Simulation summary

[r2SCAN meta-GGA] ScFeP (space group P-62m): bulk modulus = 129 GPa
[PET-OMat-S (machine-learned potential)] As2 Cu2 K1 Na1 Rb2 (space group Pm): bulk modulus = 17 GPa
[r2SCAN meta-GGA] intermetallic Ni₃Ga₂Al (space group P-3m1): bulk modulus = 177 GPa
[PET-MAD-S 1.6 (machine-learned potential)] SrCuGaN (space group P4/nmm): bulk modulus = 82 GPa